Computed values

LaMo6Se8 [R-3] by r2SCAN => bulk modulus of elasticity 69.0 GPa
BaMg2Se4Zn [Cmcm] by r²SCAN+rVV10 => bulk modulus of elasticity 54.0 GPa